DFT results

r2SCAN+U, scaled to measurement gives LiCaGaN2 [P21/c] an E_em(Mn²⁺) from r²SCAN+U of 1.93 eV.
r2SCAN+rVV10 gives Ba2Sr3Sb3 [P63/mcm] a Ba 5d partial density of states at the Fermi level per eV per Ba atom of 0.11, a Sr 4d partial density of states at the Fermi level per eV per Sr atom of 0.18, a Sb 5s partial density of states at the Fermi level per eV per Sb atom of 0.004 and a Sb 5p partial density of states at the Fermi level per eV per Sb atom of 0.025.
DFT-r2SCAN gives PtSnS [Pca21] an average QTAIM atomic volume of Pt of 20.9 Å³, an average QTAIM atomic volume of Sn of 18.2 Å³ and an average QTAIM atomic volume of S of 19.4 Å³.
DFT-HSE06 gives PtAu2 [C2/m] a min. optical phonon freq. at Γ (imag. as negative) of 76.76 1/cm.